{"formula": "monoclinic IrCuZn", "sg": "C2/m, #12", "case": "neutral copper vacancy defect, Cu-rich conditions", "xc": "r²SCAN", "formation energy E_f [eV]": 0.7}
{"formula": "orthorhombic CaYC4", "sg": "Cmmm, #65", "case": "uniaxial ε_[001] = +3%, ε⊥ = 0", "xc": "r²SCAN", "average distance from each atom to its closest neighbor [angstrom]": 1.679, "shortest bond length from Y to its first coordination sphere [angstrom]": 2.489, "longest Y–neighbour distance in the first coordination sphere [angstrom]": 2.792}
{"formula": "monoclinic Sr2PtRuO6", "sg": "C2/m, #12", "case": "99Ru Mössbauer resonance", "xc": "r²SCAN", "Ru isomer shift δ (vs. Ru metal) [mm/s]": -0.29, "quadrupolar coupling constant at the Ru nucleus [mm/s]": 0.72, "EFG tensor eigenvalue Vzz for Ru [×10²¹ V/m²]": 9.35, "asymmetry parameter of the electric field gradient at Ru": 0.52}
{"formula": "orthorhombic Sr2CaTi3O9", "sg": "Fmm2, #42", "xc": "r2SCAN shifted to the HSE06 gap", "n (E ∥ a, λ = 589 nm)": 2.31, "index of refraction for b-polarized light (589 nm)": 2.31, "c-axis refractive index at 589 nm": 2.32}
{"formula": "triclinic C8H34Al2N6O16P4", "sg": "P-1, #2", "xc": "r2SCAN+rVV10", "2p orbital population per C atom (occupied states)": 3.0, "band center ε_2p − E_VBM of occupied C states [eV]": -4.67, "3p orbital population per P atom (occupied states)": 1.1, "band center ε_3p − E_VBM of occupied P states [eV]": -4.77, "2p orbital population per O atom (occupied states)": 5.1, "band center ε_2p − E_VBM of occupied O states [eV]": -2.49}
{"formula": "Heusler NbCo2Al", "sg": "Fm-3m, #225", "case": "(001)-plane biaxial strain: -0.8%", "xc": "HSE06", "frequency of the lowest Γ-point optical mode (negative values denote imaginary frequencies) [1/cm]": 215.1}
{"formula": "tetragonal Y2TiRh4As3", "sg": "P-4m2, #115", "xc": "r²SCAN", "V/N [A^3/atom]": 18}
{"formula": "tetragonal Ta2NbFe3", "sg": "P4/mmm, #123", "xc": "r²SCAN", "density of states at the Fermi energy including spin-orbit interaction [per eV per atom]": 0.67, "cohesive energy per atom with spin-orbit coupling (SOC) [eV atom⁻¹]": 5.89}
{"formula": "rhombohedral LaWN3", "sg": "R3c, #161", "xc": "r²SCAN", "first-neighbor distance r(W–N) [angstrom]": 1.88, "first-neighbor distance r(La–N) [angstrom]": 2.57}
{"formula": "rhombohedral NaLuS2", "sg": "R-3m, #166", "case": "with r2SCAN cell and atomic positions", "xc": "CAM-B3LYP", "theoretical Eg [eV]": 6.1}
{"formula": "orthorhombic Hf2ZnGa3", "sg": "Cmmm, #65", "xc": "r²SCAN", "E_form [eV atom⁻¹]": -0.5}
{"formula": "MgCd7Te8", "sg": "F-43m", "xc": "r2SCAN shifted to the HSE06 gap + spin-orbit coupling", "coefficient of direct absorption for 589 nm light [per μm]": 4.8, "theoretical maximum power conversion efficiency of a 0.5 μm thick solar cell from direct absorption [%]": 28.8}
{"formula": "orthorhombic Ba3Sr2In3", "sg": "Immm, #71", "xc": "r²SCAN", "compression modulus [GPa]": 19}
{"formula": "orthorhombic AgPdSbTe3", "sg": "Pnma, #62", "xc": "r2SCAN+rVV10", "4d orbital population per Ag atom (occupied states)": 9.8, "normalized first moment of the occupied Ag 4d projected density of states about EF [eV]": -4.89, "4d orbital population per Pd atom (occupied states)": 9.2, "normalized first moment of the occupied Pd 4d projected density of states about EF [eV]": -3.71, "5s orbital population per Sb atom (occupied states)": 1.9, "normalized first moment of the occupied Sb 5s projected density of states about EF [eV]": -9.20}
{"formula": "orthorhombic FePS", "sg": "Pmn21, #31", "xc": "r²SCAN", "log-log slope of magnetic moment versus volume": 1.63, "bulk modulus −V(∂P/∂V) [GPa]": 143}
{"formula": "C glass (density 3.499 g/cm³)", "xc": "r2SCAN+rVV10", "remark": "a learned potential made the glass", "modulus of elasticity [GPa]": 1020, "average atomic coordination": 3.93, "average distance between bonded atoms [angstrom]": 1.521, "per-atom formation energy [eV atom⁻¹]": 0.596, "scalar pressure [GPa]": 25}
{"formula": "orthorhombic Ag2GeTeS2", "sg": "Imm2, #44", "case": "germanium-site antimony", "xc": "r2SCAN+rVV10 with HSE06 band edges", "ZPL energy for hole capture by the 0 charge state [eV]": 0.56, "Franck-Condon shift dFC for capture of a hole by a center of charge 0 [eV]": 0.25, "⟨ħω⟩ (h⁺ capture, initial q = 0) [meV]": 23, "lower bound on the Huang–Rhys factor S for hole capture in charge state 0": 11.1, "classical barrier for nonradiative hole capture in charge state 0 [eV]": 0.10, "luminescence peak if a centre of charge 0 captures a hole radiatively [eV]": 0.31}
{"formula": "rhombohedral VPt2Al4", "sg": "R-3m, #166", "xc": "r²SCAN", "V 3d projected DOS at the Fermi level (states/eV per V atom)": 1.10, "Pt 5d projected DOS at the Fermi level (states/eV per Pt atom)": 0.15, "Al 3p projected DOS at the Fermi level (states/eV per Al atom)": 0.20}
{"formula": "hexagonal Pr5Co19B6", "sg": "P6/mmm, #191", "xc": "r²SCAN", "5d orbital population per Pr atom (occupied states)": 2.5, "normalized first moment of the occupied Pr 5d projected density of states about EF [eV]": -2.85, "3d orbital population per Co atom (occupied states)": 7.8, "normalized first moment of the occupied Co 3d projected density of states about EF [eV]": -2.33, "2p orbital population per B atom (occupied states)": 2.6, "normalized first moment of the occupied B 2p projected density of states about EF [eV]": -3.88}
{"formula": "orthorhombic NbIrGe", "sg": "Pnma, #62", "xc": "r2SCAN + spin-orbit coupling", "remark": "The undoped crystal's own electrons and holes change the coefficient by 10 μV/K or more up to 10²¹ per cm³ at 300 K, up to 10²¹ at 600 K and up to 10²¹ at 900 K, and the second set's often at heavier doping and lower temperature too. Those values, of which some even have their sign reversed, hang on the overlap, and on giving electrons and holes the same relaxation time", "Sc (undoped, 300 K) [uV/K]": 21, "Sc (undoped, 600 K) [uV/K]": 21, "Sc (undoped, 900 K) [uV/K]": 14}
{"formula": "Sc2CrNpO8", "sg": "Cmmm", "xc": "r²SCAN", "V/N [A^3/atom]": 12}
{"formula": "tetragonal Sr2MgPt3Ge4", "sg": "P-4m2, #115", "xc": "r²SCAN", "absorption cross section per unit volume of a small sphere in water from 400 to 700 nm [μm²/μm³]": 30, "absorption cross section per unit volume of a small sphere in water from 700 to 1350 nm [μm²/μm³]": 6.7}
{"formula": "GeAs4Se7", "sg": "P-3m1", "xc": "HSE06 + spin-orbit coupling", "S (undoped, τ ∝ 1/DOS, 600 K) [uV/K]": -525, "S (undoped, τ ∝ 1/DOS, 900 K) [uV/K]": -336}
{"formula": "monoclinic Bi2Ti2O7", "sg": "C2/m, #12", "case": "oxygen-site nitrogen, 4i site at (0.39, 0, 0.77)", "xc": "HSE06", "(3+/0) level relative to the valence band maximum [eV]": 0.88, "(3+/0) level's depth below the conduction band minimum [eV]": 2.98, "acceptor ionization energy (0/−) [eV]": 0.93, "(0/−) level's depth below the conduction band minimum [eV]": 2.93}